{"compound": "Nb2Ti2SrO6", "space_group": "P4/mmm, No. 123", "method": "r2SCANh", "unit-cell volume (11 atoms) [Å³]": 133.2, "volume per atom [Å³]": 12.11}
{"compound": "BaAg2Te2", "space_group": "I4/mmm", "method": "r²SCAN", "conventional cell volume (Z = 2) [Å³]": 294.6, "volume per atom [Å³]": 29.46}